With PBE+D3(BJ), we obtain for TiW2MoS8 (P3m1, no. 156) a unit cell volume of 210.4 Å³ and a number of atoms in the cell of 12. Calculations on Cd2Zn4STeSe4 (Cm, no. 8) with Stillinger-Weber (force field) yield a cell volume (24 atoms) of 597.5 Å³.